BaHg5Te (space group No. 129) / r2SCAN+rVV10 / mean atomic volume 30.1 Å3/atom
orthorhombic tungsten monoboride, neutral C interstitial, 28-site supercell / DFT-r2SCAN / mean density of states in a window of roughly ±0.4 eV centred on E_F 0.348 states/eV per atom
GdTh2B6C3 (space group No. 191) / DFT-r2SCAN / theoretical density 8.33 g/cc / E_compound − E_competing phases -19 meV per atom / atomization energy per atom 6.93 eV per atom / DOS at the Fermi level 0.21 per eV per atom
NiPdGe2 (space group No. 31) / DFT-r2SCAN / mean atomic volume 14.8 Å3/atom